First-principles data

PBEsol gives SeO2 (P41212, no. 92) a unit cell volume of 171.4 Å³ and a number of formula units Z of 4.
rev-vdW-DF2 gives W3TaS8 (P-6m2) a volume of the conventional unit cell (12 atoms) of 219.5 Å³ and a volume per atom of 18.29 Å³.
r2SCAN predicts that HeBa3C6 (R-3m, no. 166) has a volume of the conventional unit cell (hexagonal axes, 30 atoms) of 510.3 Å³.
r2SCAN gives Nb3VO8 (Cmmm) (remark: not the ground state) a cell volume of 275.3 Å³ and a number of formula units Z of 2.
SevenNet-0 (machine-learned potential) predicts that Ti2NbVO8 (Pmmm, no. 47) has a cell volume (12 atoms) of 133.7 Å³ and a volume per atom of 11.14 Å³.
PET-OMAD-S (machine-learned potential) predicts that ordered Ta0.625Nb0.375 (P4/mmm, no. 123) has a unit cell volume of 141.0 Å³ and a number of atoms in the cell of 8.
SevenNet-l3i5 (machine-learned potential) gives Ni2VTaO6 (R3, no. 146) a volume of the conventional unit cell (hexagonal axes) of 322.9 Å³ and a number of atoms in the cell of 30.
r2SCAN gives TiMo (P4/nmm, no. 129) a unit cell volume (4 atoms) of 64.50 Å³.
rVV10 gives TiSTe (P2/m, no. 10) a cell volume V (Z = 2) of 142.9 Å³.
PBE predicts that V2CSi (R-3m, no. 166) has a volume of the conventional unit cell (hexagonal axes) of 139.5 Å³ and a number of atoms in the cell of 12.
PBE predicts that ordered Si0.5Sn0.5 (R-3m, no. 166) has a cell volume V (hexagonal axes, 24 atoms) of 661.9 Å³.
r2SCAN+rVV10 gives TiSi2C3 (P3m1, no. 156) a unit cell volume (Z = 1) of 67.18 Å³.
r2SCAN+D3(BJ)-ATM+SOC gives YSc3In2N6 (P3m1, no. 156) a cell volume of 146.8 Å³ and a number of atoms in the cell of 12.
PBEsol predicts that BeCe2As2Te (P-6m2) has a cell volume of 184.5 Å³ and a number of formula units Z of 1.
r2SCAN gives HgBeTe2 (P-4m2, no. 115) a unit cell volume of 114.1 Å³ and a number of formula units Z of 1.
r2SCAN predicts that MgSn(PO4)2 (C2/m, no. 12) has a unit-cell volume of 273.4 Å³ and a number of atoms in the cell of 24.
PBEsol gives L10 PtNi (P4/mmm, no. 123) a cell volume of 25.47 Å³, a number of atoms in the cell of 2 and a volume per atom of 12.74 Å³.
r2SCAN predicts that LiAgC2 (P-6m2, no. 187) has a volume of the conventional unit cell (Z = 1) of 65.52 Å³ and a volume per atom of 16.38 Å³.
SevenNet-l3i5+D3(BJ) (machine-learned potential) predicts that WMo2S6 (Cm, no. 8) has a cell volume V (Z = 2) of 311.0 Å³.
r2SCAN predicts that Hg3TiMoO2F8 (P-1) has a unit cell volume (Z = 2) of 519.3 Å³.
PET-OMat-S (machine-learned potential) gives Sr2CN2H2 (P-3m1, no. 164) a unit cell volume of 120.2 Å³ and a number of atoms in the cell of 7.
PBEsol gives YAu3O6 (C2/m, no. 12) a unit cell volume of 278.4 Å³ and a number of atoms in the cell of 20.
r2SCAN+rVV10 gives Sr3BiP (Pnma, no. 62) a conventional cell volume (Z = 4) of 737.0 Å³.
r2SCAN predicts that Ti4Cr (I4/m, no. 87) has a cell volume V of 159.9 Å³ and a number of atoms in the cell of 10.